Computed values

* CsKSiSe2S [C2/m]: r2SCAN meta-GGA bandgap (r2SCAN, SOC not included) 2.85 eV
* tetragonal Ti<sub>2</sub>VIn(0 0 1) surface [No. 123]: DFT (PBEsol) surface energy 1.60 J m⁻²
* monoclinic Li<sub>3</sub>CrO<sub>4</sub> [No. 7]: r²SCAN+U electron band mass 9.20 m_e
* trigonal MgPdTeO<sub>6</sub> [No. 163]: r2SCAN meta-GGA Fröhlich α (electrons) 2.38, polaron binding energy for electrons 157 meV, Fröhlich electron-phonon coupling parameter for holes 3.36, h⁺ polaron binding energy 232 meV, average LO phonon energy 64 meV
* Pb2CeS4 [Pbam]: r²SCAN+rVV10 formation energy from the elements -1.22 eV/atom
* tetragonal Ca<sub>2</sub>Cu<sub>4</sub>Si<sub>3</sub>P [No. 99], C at the P position, substituted fraction x = 1/4: HSE06 hybrid DFT average DOS within approximately ±0.4 eV of the Fermi level 0.207 states/eV per atom
* SrPd2In5 [Immm]: r2SCAN meta-GGA ħω_p 4.81 eV, rms Fermi velocity ⟨v_F²⟩^(1/2) 8.58 ×10⁵ m/s, electrical resistivity times electron MFP 19.3 ×10⁻¹⁶ Ω m², lowest plasma frequency ω<sub>p</sub> 4.23 eV, ω<sub>p</sub>,max 5.31 eV, resistivity–mean free path product along the best axis 16.2 ×10⁻¹⁶ Ω m²
* triclinic Pb<sub>2</sub>AuI<sub>7</sub> [No. 2]: HSE06 hybrid DFT theoretical band gap 1.42 eV
* half-Heusler MnNiSb(1 1 0) surface [No. 216]: r2SCAN meta-GGA surface energy 1.31 J m⁻²
* tetragonal La<sub>3</sub>Ag<sub>2</sub>Au [No. 123]: r2SCAN meta-GGA L* 80, CIE 1976 a* coordinate -11, CIELAB b* 10, C* value in CIELAB color space 15
* trigonal Zr<sub>4</sub>Ga<sub>2</sub>CN [No. 164]: r2SCAN meta-GGA absorptive part ε<sub>2</sub> of the interband dielectric function averaged from 800 to 2500 nm 28
* CaSc2S4 [Pnma], Co on Sc's site, site 4c at 0.09 0.25 0.9: HSE06 hybrid DFT charge-state transition level (0/+) referenced to the VBM 0.09 eV, charge-state transition level (0/+) under the CBM 2.18 eV, charge-state transition level (−/0) referenced to the VBM 0.33 eV, charge-state transition level (−/0) under the CBM 1.94 eV
* rhombohedral ordered Sn<sub>0.5</sub>Ge<sub>0.5</sub>P<sub>0.5</sub>As<sub>0.5</sub> [No. 160]: PET-OMat-S (machine-learned potential) lowest optical phonon frequency at Γ (imaginary shown as negative) 60.00 cm-1
* K3Ni2SbO6 [C2/m]: r²SCAN+U electron band mass 0.43 m_e
* tetragonal BeCdO<sub>2</sub> [No. 122], uniaxial [100] strain of +2%: DD-PBE0 theoretical minimum direct energy gap 3.268 eV
* Ba2YFe3O8 [P4/mmm], Br substituting for O (site 1 of 3), 12.5% Br: r²SCAN+rVV10 (remark: not the ground state) average DOS within approximately ±0.4 eV of the Fermi level 0.128 states/eV per atom, spin polarization near the Fermi level -70.56 %, net spin magnetic moment per cell 13.98 μB, max. atomic spin moment m<sub>s</sub> 3.834 μB